## tetragonal AgCu2TaSe4 (No. 111), (001)-oriented surface, terminated by half a plane of Ag over 2 Se
r2SCAN+rVV10 results
offset of the empty surface band minimum below the bulk CBM: 0.28 eV
half the trace of the surface stress tensor (tensile positive): 0.0 N/m

## tetragonal MgSnSb2 (No. 122), (110)-oriented surface, terminated by MgSnSb2 over MgSnSb2
r2SCAN+rVV10 results
offset of the empty surface band minimum below the bulk CBM: 0.26 eV
half the trace of the surface stress tensor (tensile positive): 0.5 N/m

## orthorhombic NaCdVO4 (No. 63), (100)-oriented surface, terminated by O over NaCdVO2
DFT (r2SCAN) results
offset of the empty surface band minimum below the bulk CBM: 0.41 eV
half the trace of the surface stress tensor (tensile positive): 0.4 N/m

## orthorhombic Mn2GeS4 (No. 62), (110)-oriented surface, terminated by 2 S over GeS2
DFT (r2SCAN) results
offset of the empty surface band minimum below the bulk CBM: 0.91 eV
half the trace of the surface stress tensor (tensile positive): 1.5 N/m

## double perovskite NaPr2IrO6, (11-3)-oriented surface, terminated by O over 2 O
DFT (r2SCAN) results
remark: 4f levels left out
offset of the empty surface band minimum below the bulk CBM: 0.10 eV
half the trace of the surface stress tensor (tensile positive): 0.1 N/m

## monoclinic CuAlTeS (No. 9), (010)-oriented surface, terminated by Cu over TeS
DFT (r2SCAN) results
offset of the empty surface band minimum below the bulk CBM: 0.59 eV
half the trace of the surface stress tensor (tensile positive): 0.3 N/m

## orthorhombic Al2Te2Se (No. 44), (110)-oriented surface, terminated by Te over Al
r2SCAN+rVV10 results
offset of the empty surface band minimum below the bulk CBM: 0.12 eV
half the trace of the surface stress tensor (tensile positive): 0.2 N/m